Simulation summary

Crystal, Space group, Functional, Result
Pb2Al2Si2O9, "Pbcn, orthorhombic", DFT-r2SCAN, G 68.3 GPa; tensile modulus 168 GPa; lateral contraction ratio ν 0.23; crystal density 6.15 g/cc; hydrostatic bulk modulus 103 GPa; universal anisotropy 0.07
SrCo(CO3)2, "P-1, triclinic", r²SCAN+U, G 33.1 GPa; tensile modulus 88.9 GPa; lateral contraction ratio ν 0.34; crystal density 3.81 g/cc; hydrostatic bulk modulus 88.5 GPa; universal anisotropy 2.7
CsAgF3, I4/mcm, DFT-r2SCAN, G 20.5 GPa; tensile modulus 53.4 GPa; lateral contraction ratio ν 0.30; crystal density 5.54 g/cc; hydrostatic bulk modulus 42.0 GPa; universal anisotropy 0.50
rock-salt ThC, Fm-3m, DFT-r2SCAN, G 78 GPa; tensile modulus 198 GPa